Simulation summary

compound & symmetry & functional & result \\
\hline
SnNiMgO$_{4}$ & Imma & r2SCAN+U & Néel temperature 19 K; mean-field ordering temperature 29 K; Weiss constant θ -3.0 K; magnon bandwidth 15 meV; maximum magnon velocity v$_{max}$ 2.7 km/s; minimum spin-wave velocity 1.4 km/s \\
PdAgAsO$_{6}$ & P-31c & DFT-r2SCAN & Néel temperature 327 K; mean-field ordering temperature 391 K; Weiss constant θ -191 K; magnon bandwidth 132 meV; maximum magnon velocity v$_{max}$ 61 km/s; minimum spin-wave velocity 50 km/s \\
MnBrCl$_{2}$ & C2/m & r2SCAN+U+rVV10 & Néel temperature 25 K; mean-field ordering temperature 58 K; Weiss constant θ -37 K; magnon bandwidth 8.5 meV; maximum magnon velocity v$_{max}$ 3.2 km/s \\
GaMnCuSe$_{3}$ & Cm & DFT-r2SCAN & Néel temperature 34 K; mean-field ordering temperature 161 K; Weiss constant θ -181 K; magnon bandwidth 18 meV; maximum magnon velocity v$_{max}$ 11 km/s \\